formula	space group	case	theory	remark	result
Al5C3N	P63/mmc	interstitial C	r2SCAN with HSE06 band edges	-	photoluminescence linewidth at room temperature for recombination of a conduction-band electron with the defect in charge state +1 0.56 eV
CsGaSe2-mC64	C2/c	-	HSE06 hybrid DFT	-	calculated minimum direct band gap 2.98 eV; calculated band gap with SOC 2.96 eV
Ra3Am2MoO9	P-3m1	-	r2SCAN meta-GGA	-	J_s 0.56 T; P(E_F) 100 %
Ga2Hf6Rh	P-62m	-	r2SCAN meta-GGA	-	DOS at the Fermi level (SOC included) 0.97 per eV per atom
Al2YZr2	P4/mbm	-	r2SCAN meta-GGA	-	mean atoms-in-molecules (AIM) basin volume for Y 18.5 Å^3; mean atoms-in-molecules (AIM) basin volume for Zr 20.9 Å^3; mean atoms-in-molecules (AIM) basin volume for Al 24.8 Å^3
Sr3VPO8	R3m	at 5 GPa	HSE06 hybrid DFT	-	calculated VBM–CBM gap 5.74 eV
amorphous Ge50Se31Te19	-	-	r2SCAN+rVV10	a learned potential made the glass	mean Born effective charge of germanium 2.10 e; mean Born effective charge of selenium -2.22 e; mean Born effective charge of tellurium -1.89 e
FeFrO8Se2	R-3	-	r2SCAN+U	-	heat of formation -1.23 eV atom⁻¹
Ca2Ge7Ni12	P-6	-	r2SCAN meta-GGA	-	DOS at the Fermi level 0.65 per eV per atom
Sc5Zn2Sb	I4/mcm	-	r2SCAN, with independent particles	-	imaginary part of the film's refractive index at 365 nm 1.99; thin-film refractive index (n) at λ = 365 nm 2.40
Pd2SbTe	P-6m2	-	r2SCAN meta-GGA	-	Pd 4d PDOS per atom integrated over occupied states 9.3; centre of gravity of the occupied Pd 4d states with respect to the Fermi energy -3.34 eV; Sb 5s PDOS per atom integrated over occupied states 1.7; centre of gravity of the occupied Sb 5s states with respect to the Fermi energy -9.56 eV; Sb 5p PDOS per atom integrated over occupied states 3.1; centre of gravity of the occupied Sb 5p states with respect to the Fermi energy -3.70 eV
HfNb3	Cmcm	-	r2SCAN meta-GGA	-	interband ε_2 at 0.5 eV 149; interband ε_2 at 0.75 eV 83; interband ε_2 at 1 eV 49; interband ε_2 at 1.25 eV 31; interband ε_2 at 1.5 eV 21; interband ε_2 at 2 eV 13